Simulation summary

DFT (r2SCAN) run on Pd5 Rh1 Te4 in P1, #1 finished: shear elastic modulus = 32 GPa, E = 86 GPa
DFT (r2SCAN) run on Ga1 Y3 Zn2 in P4/mmm, #123 finished: shear elastic modulus = 40.5 GPa, E = 101 GPa, ν = 0.25, theoretical density = 5.70 g cm⁻³, B = 67.3 GPa, elastic anisotropy index Aᵁ = 0.73
DFT (r2SCAN) run on Ga6 La1 Mn1 in P4/mmm, #123 finished: shear elastic modulus = 21.3 GPa, E = 58.3 GPa, ν = 0.37, theoretical density = 6.70 g cm⁻³, B = 74.3 GPa
DFT (r2SCAN) run on Bi1 Rh3 in Pm-3m, #221 finished: shear elastic modulus = 94.3 GPa, E = 244 GPa, ν = 0.30, theoretical density = 13.4 g cm⁻³, B = 201 GPa, elastic anisotropy index Aᵁ = 0.17
DFT (r2SCAN) run on Cu1 O6 Sr2 Te1 in I4/m, #87 finished: shear elastic modulus = 55 GPa, E = 145 GPa
r2SCAN+rVV10 run on N6 O2 S1 in C2/c, #15 finished: shear elastic modulus = 5 GPa, E = 13 GPa
DFT (r2SCAN) run on MgWO4·H2O in C2/c, #15 finished: shear elastic modulus = 23 GPa, E = 57 GPa
DFT (r2SCAN) run on Mn2 Mo1 Si2 V1 in P-62m, #189 finished: shear elastic modulus = 108 GPa, E = 265 GPa
r2SCAN+rVV10 run on Bi1 S4 Y6 in Cmcm, #63 finished: shear elastic modulus = 41 GPa, E = 105 GPa
DFT (r2SCAN) run on Ga1 Hf1 Mn6 Sn5 in P-6m2, #187 finished: shear elastic modulus = 55 GPa, E = 130 GPa
r2SCAN+rVV10 run on CsFe4HC13O13 in Cc finished: shear elastic modulus = 4.6 GPa, E = 12.1 GPa, ν = 0.33, theoretical density = 2.49 g cm⁻³, B = 11.6 GPa, elastic anisotropy index Aᵁ = 1.9
r2SCAN+rVV10 run on As2 S1 Tb3 in C2/m, #12 finished: shear elastic modulus = 61 GPa, E = 150 GPa